Calculated properties

Q: What does r²SCAN give for O<sub>8</sub>Pa<sub>3</sub>Th (R-3m)?
A: The states at the Fermi level is 0.44 per eV per atom.

Task: estimate the r²SCAN result for FeGe<sub>3</sub>Pt<sub>4</sub>Y<sub>2</sub> (P-4m2).
Answer: states at the Fermi level 0.40 per eV per atom